{"formula": "In4Al4N5P3", "sg": "Pm", "xc": "GGA-PBE", "conventional cell volume [Å³]": 266.4, "number of formula units Z": 1}
{"formula": "Ru2IrSi3", "sg": "P4/mmm", "xc": "HSE06 hybrid DFT", "cell volume V (Z = 1) [Å³]": 75.22}
{"formula": "tetragonal Ba2TcO4", "sg": "I4/mmm", "xc": "r2SCAN meta-GGA", "volume of the unit cell [Å³]": 212.6, "number of formula units Z": 2}
{"formula": "monoclinic Ga3Te4Cl", "sg": "P2_1/m", "xc": "r²SCAN+rVV10", "volume of the conventional unit cell [Å³]": 498.2, "number of formula units Z": 2}
{"formula": "orthorhombic Ba3(Te2O5)(TeO3)Br2", "sg": "Pnma", "xc": "r2SCAN meta-GGA", "volume of the conventional unit cell [Å³]": 1386, "number of formula units Z": 4, "volume per atom [Å³]": 21.66}
{"formula": "LaZn5", "sg": "P6/mmm", "xc": "PET-MAD-S 1.6 (machine-learned potential)", "cell volume V [Å³]": 106.2, "number of formula units Z": 1, "volume per atom [Å³]": 17.69}
{"formula": "orthorhombic Hf3Ti5Si8", "sg": "Pmm2", "xc": "SevenNet-0 (machine-learned potential)", "remark": "doubtful: it relaxed to a cell whose proportions differ from the given one's by over 8%", "conventional cell volume (16 atoms) [Å³]": 251.5}
{"formula": "La2Co5", "sg": "R-3m", "xc": "r2SCAN meta-GGA", "unit-cell volume (hexagonal axes, Z = 3) [Å³]": 396.7, "volume per atom [Å³]": 18.89}